First-principles data

According to r2SCAN+D3(BJ)-ATM, the wolframite-type gallium orthoniobate(0 1 0) surface (11.1 Å film) has a conduction band minimum below the vacuum level of 4.54 eV.
According to r2SCAN+U, the Sr2CrNbO6(1 1 1) surface (space group Fm-3m, no. 225) (terminated by half a layer of Cr over SrO3, from the bulk band edges) has a conduction band minimum below the vacuum level of 1.91 eV.
According to hybrid DFT (HSE06), the Sr3LaRhO6(11-20) surface (space group R-3c, no. 167) (terminated by 2 Sr over 2 O, from the bulk band edges) has a conduction band minimum below the vacuum level of -0.05 eV.
At the DFT (r2SCAN) level, the AgRuO3(01-12) surface (space group R-3, no. 148) (terminated by O over Ru, from the bulk band edges) shows a conduction band minimum below the vacuum level of 5.52 eV.
At the hybrid DFT (HSE06) level, the BaAuSbTe3(1 0 -1) surface (space group P2_1/m, no. 11) (terminated by Ba over Te, from the bulk band edges) shows a conduction band minimum below the vacuum level of 2.40 eV.
At the hybrid DFT (HSE06) level, the (010) surface of Pb5S2SeTe2 (space group C2/m) (6.5 Å film) shows a conduction band minimum below the vacuum level of 4.10 eV.
At the DFT-PBEsol level, sulfur substituting for bromine in a sheet of RhTeBr (1 in 12) shows a conduction band minimum below the vacuum level of 4.92 eV.
According to DFT (r2SCAN), the (11-20) face of DyCo(CN)6 (dysprosium hexacyanocobaltate(III)) (space group P6_3/mmc, no. 194) (terminated by 2 C over 2 N and DyCoC2N2, from the bulk band edges) (remark: 4f levels left out) has a conduction band minimum below the vacuum level of 1.92 eV.
According to DFT (r2SCAN), the Ca2GeB2O7(2 0 1) surface (space group P-42_1m, no. 113) (terminated by O over O, O and B, from the bulk band edges) has a conduction band minimum below the vacuum level of 0.99 eV.
At the r2SCAN+D3(BJ) level, the InGaNAs(11-20) surface (space group R3m, no. 160) (5.6 Å film) shows a conduction band minimum below the vacuum level of 4.55 eV.
At the hybrid DFT (HSE06) level, the sulvanite Cu3NbTe4(1 0 0) surface (space group P-43m, no. 215) (terminated by half a layer of Cu over 2 Te, from the bulk band edges) shows a conduction band minimum below the vacuum level of 3.25 eV.
According to hybrid DFT (HSE06), the (010) surface of Au3SnP7 (space group P21/m) (ending in Au over 2 P, from the bulk band edges) has a conduction band minimum below the vacuum level of 5.11 eV.
According to hybrid DFT (HSE06), the BaPtTeO6(0001) surface (space group P312, no. 149) (terminated by half a layer of Ba over 3 O, from the bulk band edges) has a conduction band minimum below the vacuum level of 0.24 eV.
At the hybrid DFT (HSE06) level, the (010) surface of Sr2YGaTe5 (space group Cmc21) (ending in half a plane of Te over Te, from the bulk band edges) shows a conduction band minimum below the vacuum level of 4.74 eV.
According to r2SCAN+U, the MnFe(BO3)2(0 1 1) surface (space group P-1, no. 2) (terminated by 2 O over MnFeB2O2, from the bulk band edges) has a conduction band minimum below the vacuum level of 6.34 eV.
According to hybrid DFT (HSE06), the Bi2In4S9(1 0 0) surface (space group P2_1/m, no. 11) (terminated by BiS3 over BiIn, from the bulk band edges) has a conduction band minimum below the vacuum level of 4.62 eV.